When rhombohedral Pt3Te2 (R32) is calculated with GGA-PBEsol, the conventional cell volume (hexagonal axes, Z = 3) is 311.8 Å³ and the volume per atom is 20.79 Å³.
When Pd5Ge2Si3 (P4/mmm) is calculated with r²SCAN, the unit cell volume is 149.6 Å³ and the number of atoms in the cell is 10.
We ran GGA-PBEsol on trigonal Y2O (P-3m1) and found that its conventional cell volume is 59.65 Å³ and its number of formula units Z is 1.
When orthorhombic Ti3CoPd2Ge3 (Amm2) is calculated with MACE-MPA-0 (machine-learned potential), the unit-cell volume (18 atoms) is 271.5 Å³.
When InAlAsSb (Pmm2) is calculated with PET-MAD-S 1.6 (machine-learned potential), the unit cell volume is 228.5 Å³ and the number of formula units Z is 2.
When monoclinic copper(II) molybdate (P21/c) is calculated with r2SCAN+U, the unit-cell volume is 682.6 Å³ and the number of atoms in the cell is 48.
When monoclinic ZnSnSbP (Cc) is calculated with r2SCAN+rVV10, the unit cell volume (Z = 4) is 421.3 Å³ and the volume per atom is 26.33 Å³.
We ran r2SCAN+rVV10 on monoclinic TiNbMoSb2Te5 (Cm) and found that its cell volume (40 atoms) is 933.2 Å³.
When monoclinic Cd5ZnS4TeSe (Pm) is calculated with r²SCAN, the cell volume (Z = 1) is 316.8 Å³.
We ran r²SCAN on tetragonal Ti2As (I4/mmm) and found that its volume of the unit cell is 190.8 Å³ and its number of formula units Z is 4.
When monoclinic KNaZr2O6 (Cm) is calculated with SevenNet-0 (machine-learned potential), the unit-cell volume (20 atoms) is 291.9 Å³ and the volume per atom is 14.60 Å³.
When rhombohedral CsRb2Au3SbAs (R3m) is calculated with OFR2, the cell volume (hexagonal axes) is 760.5 Å³ and the number of atoms in the cell is 24.
We ran PBE+U on Ag5CoSi2O8 (C2) and found that its unit cell volume (Z = 2) is 452.8 Å³ and its volume per atom is 14.15 Å³.
We ran SOGGA11 on monoclinic Sr2GaSiP (P21/m) and found that its unit cell volume is 301.4 Å³ and its number of atoms in the cell is 10.
When trigonal NaLiBe2P2 (P-3m1) is calculated with r²SCAN, the conventional cell volume (6 atoms) is 93.06 Å³.
When orthorhombic zinc germanium arsenide (Ama2) is calculated with PET-OMAD-S (machine-learned potential), the cell volume is 721.4 Å³ and the number of atoms in the cell is 32.
When orthorhombic LiMgGaO3 (Imm2) is calculated with r²SCAN, the unit cell volume (12 atoms) is 105.8 Å³ and the volume per atom is 8.816 Å³.
When orthorhombic CsRbAgSb (Ama2) is calculated with r2SCANh, the conventional cell volume (Z = 4) is 647.3 Å³ and the volume per atom is 40.46 Å³.
We ran TM on tetragonal ZrMoSi (I4/mmm) and found that its unit cell volume is 203.8 Å³ and its number of atoms in the cell is 12.
When double perovskite Ba2LiReO6 is calculated with GGA-PBE, the cell volume V is 552.4 Å³ and the number of formula units Z is 4.
We ran EAM (force field) on tetragonal Co4Ni5 (I4/mmm) and found that its conventional cell volume is 198.2 Å³, its number of atoms in the cell is 18 and its volume per atom is 11.01 Å³.
When hexagonal WNi7 (P-6m2) is calculated with PET-OMat-S (machine-learned potential), the volume of the unit cell is 90.72 Å³, the number of formula units Z is 1 and the volume per atom is 11.34 Å³.
When L12 Fe3Pt (Pm-3m) is calculated with GGA-PBEsol, the cell volume is 49.74 Å³ and the number of formula units Z is 1.
We ran r²SCAN on orthorhombic nickel antimonate (Cmmm) and found that its unit cell volume (36 atoms) is 405.3 Å³ and its volume per atom is 11.26 Å³.